Br$_{6}$In$_{2}$Ta [P-1]
functional: r2SCAN+rVV10 shifted to the HSE06 gap
theoretical energy difference ΔE (absorption onset minus band gap): 0.19 eV
absorption threshold for vertical transitions at α = 10 μm⁻¹: 2.44 eV
absorption coefficient at 589 nm from direct transitions: 0.00 per μm
η$_{max}$ of an ideal 0.5 μm thick solar cell (direct transitions only): 15.6 %

C34H28CoN4O10 [P-1]
functional: r2SCAN+rVV10 shifted to the HSE06 gap
theoretical energy difference ΔE (absorption onset minus band gap): 0.06 eV
absorption threshold for vertical transitions at α = 10 μm⁻¹: 2.91 eV
absorption coefficient at 589 nm from direct transitions: 0.00 per μm
η$_{max}$ of an ideal 0.5 μm thick solar cell (direct transitions only): 7.3 %

RbLiCoO3 [Cmcm]
functional: r2SCAN+U shifted to the HSE06 gap
theoretical energy difference ΔE (absorption onset minus band gap): 0.31 eV
absorption threshold for vertical transitions at α = 10 μm⁻¹: 2.67 eV
absorption coefficient at 589 nm from direct transitions: 0.55 per μm
η$_{max}$ of an ideal 0.5 μm thick solar cell (direct transitions only): 18.7 %

BiHf$_{2}$Ir$_{2}$Sb [Pm]
functional: r2SCAN shifted to the HSE06 gap + SOC
theoretical energy difference ΔE (absorption onset minus band gap): 0.00 eV
absorption threshold for vertical transitions at α = 10 μm⁻¹: 2.07 eV
absorption coefficient at 589 nm from direct transitions: 11 per μm
η$_{max}$ of an ideal 0.5 μm thick solar cell (direct transitions only): 20.9 %

CLiPaS [R-3m]
functional: r2SCAN shifted to the HSE06 gap
theoretical energy difference ΔE (absorption onset minus band gap): 0.60 eV
absorption threshold for vertical transitions at α = 10 μm⁻¹: 1.80 eV
absorption coefficient at 589 nm from direct transitions: 14 per μm
η$_{max}$ of an ideal 0.5 μm thick solar cell (direct transitions only): 19.7 %

Co2SbBr8 [C2/m]
functional: r2SCAN+U+rVV10 shifted to the HSE06 gap
theoretical energy difference ΔE (absorption onset minus band gap): 0.13 eV
absorption threshold for vertical transitions at α = 10 μm⁻¹: 0.65 eV
absorption coefficient at 589 nm from direct transitions: 4.8 per μm
η$_{max}$ of an ideal 0.5 μm thick solar cell (direct transitions only): 13.7 %

Bi$_{2}$CrO$_{6}$Zn [P1]
functional: r2SCAN+U shifted to the HSE06 gap
theoretical energy difference ΔE (absorption onset minus band gap): 0.31 eV
absorption threshold for vertical transitions at α = 10 μm⁻¹: 3.14 eV
absorption coefficient at 589 nm from direct transitions: 0.00 per μm
η$_{max}$ of an ideal 0.5 μm thick solar cell (direct transitions only): 14.9 %

Pb2PtPuO6 [C2/m]
functional: r2SCAN shifted to the HSE06 gap
theoretical energy difference ΔE (absorption onset minus band gap): 0.09 eV
absorption threshold for vertical transitions at α = 10 μm⁻¹: 1.74 eV
absorption coefficient at 589 nm from direct transitions: 8.6 per μm
η$_{max}$ of an ideal 0.5 μm thick solar cell (direct transitions only): 29.7 %